Simulation summary

crystal  space group  system  theory  remark  result
γ-Mg2GeO4  -  Cl-for-O substitution (Cl_O)  r2SCAN with HSE06 band edges  -  unpaired electron number in the q = +1 state 0.00; unpaired electron number in the q = 0 state 1; unpaired electron number in the q = -1 state 0.00
ScAlO3 perovskite  Pnma  N-for-O substitution (N_O), site 8d at 0.19 0.56 0.69  r2SCAN with HSE06 band edges  further charges may be stable  unpaired electron number in the q = +3 state 0.00; unpaired electron number in the q = +1 state 0.00; unpaired electron number in the q = 0 state 1; unpaired electron number in the q = -1 state 0.00
L-Mg2NF  -  S-for-F substitution (S_F)  r2SCAN with HSE06 band edges  further charges may be stable  unpaired electron number in the q = 0 state 1; unpaired electron number in the q = -1 state 0.00
K2Zr(BO3)2  R-3m  interstitial O  r2SCAN with HSE06 band edges  -  unpaired electron number in the q = +1 state 1; unpaired electron number in the q = 0 state 0.00; unpaired electron number in the q = -2 state 0.00
mullite-type Bi2Al4O9  -  F-for-O substitution (F_O), site 4g at 0.14 0.07 0  r2SCAN with HSE06 band edges  further charges may be stable  unpaired electron number in the q = +1 state 0.00; unpaired electron number in the q = 0 state 1
CaHfTi2O7  P-1  Li-for-Ca substitution (Li_Ca), site 2i at 0.0 0.25 0.01  r2SCAN with HSE06 band edges  -  unpaired electron number in the q = +2 state 1; unpaired electron number in the q = +1 state 0.00; unpaired electron number in the q = -1 state 0.00
clinopyroxene CaZnGe2O6  C2/c  Ca vacancy  r2SCAN with HSE06 band edges  further charges may be stable  unpaired electron number in the q = +2 state 0.00; unpaired electron number in the q = -1 state 1; unpaired electron number in the q = -2 state 0.00
Ba2GaNbO6  Fm-3m  O interstitial (O_i)  r2SCAN with HSE06 band edges  further charges may be stable  unpaired electron number in the q = +1 state 1; unpaired electron number in the q = 0 state 0.00; unpaired electron number in the q = -2 state 0.00
FeSi2  Cmce  Fe monovacancy (V_Fe), site 8f at 0 0.19 0.19  r2SCAN with HSE06 band edges  -  unpaired electron number in the q = +2 state 0.00; unpaired electron number in the q = +1 state 1; unpaired electron number in the q = 0 state 0.00; unpaired electron number in the q = -1 state 1; unpaired electron number in the q = -2 state 0.00
alpha-Bi2O2(SeO3)  Aem2  N on O's site, site 8d at 0.42 0.15 0.17  r2SCAN+rVV10 with HSE06 band edges  -  unpaired electron number in the q = +1 state 0.00; unpaired electron number in the q = 0 state 1; unpaired electron number in the q = -1 state 0.00
α′-Ga2S3  Cc  S interstitial (S_i)  r2SCAN with HSE06 band edges  -  unpaired electron number in the q = +2 state 0.00; unpaired electron number in the q = +1 state 1; unpaired electron number in the q = 0 state 0.00; unpaired electron number in the q = -2 state 0.00
Janus SnSeS  P3m1  N-for-Se substitution (N_Se)  r2SCAN+rVV10 with HSE06 band edges  -  unpaired electron number in the q = +1 state 0.00; unpaired electron number in the q = 0 state 1; unpaired electron number in the q = -1 state 0.00
orthorhombic YF3  Pnma  Ti-for-Y substitution (Ti_Y)  r2SCAN with HSE06 band edges  further charges may be stable  unpaired electron number in the q = +1 state 0.00; unpaired electron number in the q = 0 state 1; unpaired electron number in the q = -1 state 2; unpaired electron number in the q = -3 state 2
ordered InAs0.25P0.75  Amm2  Ge-for-P substitution (Ge_P), site 2b at 0.5 0 0.37  r2SCAN+rVV10 with HSE06 band edges  -  unpaired electron number in the q = 0 state 1; unpaired electron number in the q = -1 state 0.00
SrGeTeO6  P312  Ge on the Te site (Ge_Te)  r2SCAN with HSE06 band edges  further charges may be stable  unpaired electron number in the q = 0 state 2; unpaired electron number in the q = -1 state 1; unpaired electron number in the q = -2 state 0.00
SrGaTaO5  C2/c  Ta on Ga's site  r2SCAN with HSE06 band edges  further charges may be stable  unpaired electron number in the q = +2 state 0.00; unpaired electron number in the q = +1 state 1; unpaired electron number in the q = 0 state 0.00